Computed values

formula & space group & case & method & remark & result \\
\hline
spinel ZnGa2O4 & Fd-3m & N on O's site & r2SCAN with HSE06 band edges & - & charge-state transition level (3+/2+) referenced to the VBM 0.60 eV; charge-state transition level (3+/2+) under the CBM 3.80 eV \\
cubic GaYH6 & Fm-3m & - & AM05 & - & Hill-averaged Poisson ratio 0.301; longitudinal acoustic velocity (polycrystalline average) 5.463 km s⁻¹; transverse elastic wave velocity in the polycrystal 2.914 km s⁻¹; θD^el 397.8 K \\
tetragonal Al2TeS2 & I41md & hole carriers & r2SCAN + SOC & - & maximum S²σ/τ at 300 K 14 ×10¹⁰ W/(m K² s); maximum S²σ/τ at 600 K 18 ×10¹⁰ W/(m K² s); maximum S²σ/τ at 900 K 20 ×10¹⁰ W/(m K² s) \\
monoclinic Ni6Y3N & Pm & - & DFT (r2SCAN) & - & volume 15 Å3/atom \\
rhombohedral Ru2CrSi & R-3m & - & DFT (r2SCAN) & - & highest spin moment of any atom 2.297 μB \\
Ba3Mg2PuO9 & P-3m1 & - & DFT (r2SCAN) & - & minimum Pu–O interatomic distance 2.00 Å; minimum Mg–O interatomic distance 2.04 Å; minimum Ba–O interatomic distance 2.78 Å \\
Sn3O4 & P42/mbc & at 600 K & DFT (r2SCAN) & - & third-order force as a percentage of the second-order force for classical thermal displacements 24; 4ph percentage of the scattering rate of heat-carrying modes 13; 100 × κC/(κP + κC) 12 \\
monoclinic Sn2GaLa8 & C2/m & - & DFT (r2SCAN) & - & magnetic polarization J 0.032 T; spin polarization P at the Fermi energy 13 % \\
CoNiRh & P21/m & - & DFT (r2SCAN) & - & magnetic polarization J 1.19 T; spin polarization P at the Fermi energy -61 % \\
tetragonal Bi2TiZr2Sc & I4mm & - & DFT (r2SCAN) & - & Zr NQCC (absolute value) 28.6 MHz; Zr NQR frequency ν_NQR (highest line) 8.44 MHz; Vzz at the Ti nucleus -2.52 ×10²¹ V/m²; (Vxx − Vyy)/Vzz at the Ti site 0.09; Ti NQCC (absolute value) 15.1 MHz; Ti NQR frequency ν_NQR (highest line) 3.23 MHz \\
tetragonal BiZnCa2N & P4/mmm & at 300 K & DFT (r2SCAN) & - & median mean free path Λ of thermal energy carriers 13 nm; median vg of heat-carrying phonons 2.0 km s⁻¹; median relaxation time τ of the heat carriers 7.6 ps \\
orthorhombic BaSi2 & Pnma & N incorporated on the Si sublattice, site 4c at 0.2 0.25 0.47 & r2SCAN with HSE06 band edges & further charges may be stable & charge-state transition level (+/−) referenced to the VBM 1.12 eV; charge-state transition level (+/−) under the CBM 0.16 eV \\
Ti5Ge4 & P41212 & - & DFT (r2SCAN) & - & volume 16 Å3/atom \\
monoclinic Co2Zr2Sc3 & C2/m & at 8 GPa & DFT (r2SCAN) & - & cell parameter a 10.77 Å; length of lattice vector b 3.172 Å; c lattice constant 8.117 Å; mass per unit volume 5.739 g/cc; average nearest-neighbour interatomic distance 2.518 Å; shortest bond length from Co to its first coordination sphere 2.470 Å \\
Ti6AlSnC2 & Fm-3m & - & WC & doubtful: it includes the strain energy of another functional's geometry & formation enthalpy -0.7 eV atom⁻¹ \\
1T-TiSe2 & P-3m1 & +3% shear strain between [1-100] and [0001] & DFT (r2SCAN) & - & N(E) within ~0.2 eV of EF 0.233 states/eV per atom; avg. Fermi velocity vF 3.274 10⁵ m/s \\
orthorhombic SnLi2 & Cmcm & - & DFT (r2SCAN) & - & formation enthalpy -0.4 eV atom⁻¹ \\
tetragonal InZrSc2 & P4/mmm & - & hybrid DFT (HSE06) & - & N(E) within ~0.4 eV of EF 0.684 states/eV per atom \\
orthorhombic Ag3LaSi2 & Cmmm & - & DFT (PBEsol) & - & N(E) within ~0.2 eV of EF 0.361 states/eV per atom; Voigt–Reuss–Hill shear modulus 39.95 GPa; Young's modulus (Voigt–Reuss–Hill average) 106.1 GPa; direction-averaged Drude plasma frequency 5.298 eV; bulk resistivity × MFP, directional mean 13.76 10⁻¹⁶ Ω m²; Hill-averaged Poisson ratio 0.328 \\
TlYGeTe3 & P21/m & - & r2SCAN+rVV10 & - & Tl 6s orbital occupancy per atom 1.9; barycentre of the filled part of the Tl 6s band referenced to the valence band edge Ev -4.91 eV; Tl 6p orbital occupancy per atom 1.0; Y 4d orbital occupancy per atom 1.9; Ge 4s orbital occupancy per atom 1.7; barycentre of the filled part of the Ge 4s band referenced to the valence band edge Ev -7.62 eV \\
hexagonal RhAuO2 & P63/mmc & - & hybrid DFT (HSE06) & - & calculated smallest direct gap 2.397 eV \\
rhombohedral GaCrB2O6 & R-3 & spins parallel & hybrid DFT (HSE06) & - & highest spin moment of any atom 2.885 μB \\
rhombohedral U3PtK2O12 & R-3m & - & DFT (r2SCAN) & - & electron effective mass in the ab plane 13 m0 \\
tetragonal Ag4Nb & I4/m & - & PBEsol+DMFT & - & maximum PM-phase persistent d-shell moment 0.879 μB; largest instantaneous d-electron local moment 2.037 μB; m*/m_band 1.534 \\